{"formula": "I41/amd NbBO4(110) on C2/m Al2O3(100)", "xc": "r2SCAN+rVV10", "work of separation [J/m2]": 0.646, "shortest distance across the interface [Å]": 1.90, "interfacial dipole shift [eV]": 0.698}
{"formula": "I4/mmm Bi2O2Te(103) covered by P-3m1 CaMg2As2(10-11)", "xc": "r2SCAN+rVV10", "work of separation [J/m2]": 1.11, "shortest distance across the interface [Å]": 1.94, "interfacial dipole shift [eV]": -0.61}
{"formula": "CuZn(110) on SiC(10−10) (4H structure)", "xc": "r2SCAN+rVV10", "remark": "this method failed its lab check", "work of separation [J/m2]": 2.60, "W_ad (capped at 2γ_metal) [J/m2]": 2.60, "θ_c [°]": 52}
{"formula": "R3m InGaZnO4(11-20) covered by Fm-3m PbSe(111)", "xc": "r2SCAN+rVV10", "work of separation [J/m2]": 0.56, "shortest distance across the interface [Å]": 2.32, "interfacial dipole shift [eV]": -0.64}